Calculated properties

Tl2VI4Br2 (C2/m); r²SCAN+U+rVV10; E above hull: 98 meV per atom; density: 6.15 g/cm^3; formation enthalpy with spin-orbit coupling: -0.594 eV/atom
tantalum oxide (Ta2O5) (C2); r²SCAN; E above hull: 413 meV per atom; E_coh per atom: 6.98 eV/atom; density: 9.34 g/cm^3; formation enthalpy with spin-orbit coupling: -2.671 eV/atom [measured: Ta2O5 (phase not stated): density 8.24 g/cm³, formation enthalpy -488.8 kcal/mol (298 K, combustion calorimetry); Ta2O5 (rhombic): cohesive energy 7.1745 eV per atom (0 K)]